Computed values

According to DFT-PBEsol, PbZn3Te4 (I-42m) (remark: doubtful) has a static dielectric constant κ of 13.6.

At the r²SCAN+rVV10 level, Ba2ZnPuS5 (Cmc21) shows an E_hull of 5 meV per atom, a cohesive energy (E_coh) of 4.74 eV/atom, a density of 5.32 g/cm³ and a heat of formation with spin-orbit effects included of -1.949 eV/atom.

At the DFT (r2SCAN) level, trigonal ordered Mg0.5Cd0.5Se0.5S0.5 (P3m1, #156) shows a largest principal value of the r2SCAN BTE lattice thermal conductivity tensor at 300 K of 10.70 W/m·K.

According to DFT (r2SCAN), hexagonal ZrTiCS (P63mc, #186) has a CIELAB lightness of 71, a color coordinate a* of -1, a color parameter b* of 8 and a colour coordinate C* (CIELAB) of 8.

At the DFT (r2SCAN) level, Ti2CrPtN (P4/mmm) shows a plasma energy of 3.22 eV, a root mean square (RMS) electron velocity on the Fermi surface of 3.24 ×10⁵ m/s, a ρλ of 16.7 ×10⁻¹⁶ Ω m², a min. plasma freq. of 3.03 eV, a largest intraband plasma frequency of 3.57 eV and a ρλ product along the best axis of 14.0 ×10⁻¹⁶ Ω m².

According to DFT (r2SCAN), rhombohedral Sc2Ir3Si (R-3m, #166) has a volume-normalised absorption cross-section of a small spherical particle in water over 400–700 nm of 14 μm²/μm³ and a volume-normalised absorption cross-section of a small spherical particle in water over 700–1350 nm of 3.6 μm²/μm³.

At the DFT (r2SCAN) level, lautite (CuAsS) shows a rate of change of the top mode's frequency with pressure of 5.7 cm-1/GPa, a Grüneisen parameter of the highest-frequency mode of 1.17, a γ_min for phonon modes with ω ≥ 50 cm-1 of -1.3 and a modulus of volume elasticity of 76 GPa.

At the DFT (r2SCAN) level, benitoite (BaTiSi3O9) shows a F_vib(50 K) of 89 meV per atom, a F_vib(100 K) of 88 meV per atom, a F_vib(200 K) of 80 meV per atom, a F_vib(298 K) of 66 meV per atom, a F_vib(600 K) of -8 meV per atom and a F_vib(1000 K) of -159 meV per atom.